Calculated properties

Mn3Ir13 in Amm2 by r2SCAN+rVV10 (remark: not the ground state) => magnetic moment per formula unit 8.84 μB
Sc5FeTe6 in P-31m by hybrid DFT (HSE06) (remark: another spin order may be lower) => magnetic moment per formula unit 2.67 μB
ZnAlAsSe in #160 by DFT (r2SCAN) => magnetic moment per formula unit 0.00 μB
Rb₄KPu₃O₁₂ in #87 by r2SCAN+U => magnetic moment per formula unit 5.0 μB
Cs₃WO₄F in #140 by DFT (r2SCAN) => magnetic moment per formula unit 0.00 μB
BaCu₂SiS₄ in #121 by r2SCAN+rVV10 => magnetic moment per formula unit 0.00 μB
Co₃PdFe₃ in #146 by DFT-PBE (remark: another spin order may be lower) => magnetic moment per formula unit 13.11 μB
Nd3Mg4Ge in I4/mcm by DFT (r2SCAN) (remark: 4f moments left out; the magnetic order is undecided) => magnetic moment per formula unit 1.30 μB
Ca5In2Sb6 in Pbam by DFT (r2SCAN) => magnetic moment per formula unit 0.00 μB
layered LiNiO2 in R-3m by revPBE (remark: another spin order may be lower) => magnetic moment per formula unit 1.0 μB
LiCa₃RuO₆ in #167 by hybrid DFT (HSE06) => magnetic moment per formula unit 0.00 μB
ScSe₅ in #2 by DFT (r2SCAN) => magnetic moment per formula unit 0.00 μB
Fe₄F₁₃ in #123 by r2SCAN+U => magnetic moment per formula unit 0.00 μB
Ba₂ReTcO₆ in #123 by DFT (r2SCAN) => magnetic moment per formula unit 0.00 μB
LaPtSb in #194 by DFT (r2SCAN) => magnetic moment per formula unit 0.00 μB
Ti3Ga2 in R-3m by DFT-PBEsol (remark: another spin order may be lower) => magnetic moment per formula unit 0.69 μB